Computed values

r²SCAN gives PtSiS (Pca21) (remark: signs depend on the cell's orientation) a second-harmonic generation coefficient d33 of -7.03 pm/V, a second-harmonic generation coefficient d31 of 1.74 pm/V and a second-harmonic generation coefficient d32 of -0.63 pm/V.
r²SCAN predicts that CdBe4Te5 (I-4m2, #119) (remark: signs depend on the cell's orientation) has a second-harmonic generation coefficient d31 of -15.2 pm/V.
r²SCAN gives tetragonal PbTiO3 (remark: signs depend on the cell's orientation) a second-harmonic generation coefficient d31 of -19.1 pm/V and a second-harmonic generation coefficient d33 of 2.49 pm/V.
r²SCAN gives C3H5NO2SZn (P212121, #19) (remark: signs depend on the cell's orientation) a second-harmonic generation coefficient d14 of 0.49 pm/V.
r²SCAN gives InTaO4 (Pnc2, #30) (remark: signs depend on the cell's orientation) a second-harmonic generation coefficient d33 of -2.33 pm/V, a second-harmonic generation coefficient d32 of -1.84 pm/V and a second-harmonic generation coefficient d31 of -1.61 pm/V.
r²SCAN predicts that Sr3Ga3Ge2NbO14 (P321, #150) (remark: signs depend on the cell's orientation) has a second-harmonic generation coefficient d11 of -1.14 pm/V.
r²SCAN gives Ca3Al3SbSi2O14 (P321) (remark: signs depend on the cell's orientation) a second-harmonic generation coefficient d11 of -0.93 pm/V.
r²SCAN gives HfP2S6 (R3, #146) (remark: signs depend on the cell's orientation) a second-harmonic generation coefficient d22 of 7.35 pm/V, a second-harmonic generation coefficient d33 of -0.77 pm/V, a second-harmonic generation coefficient d31 of -0.62 pm/V and a second-harmonic generation coefficient d11 of 0.31 pm/V.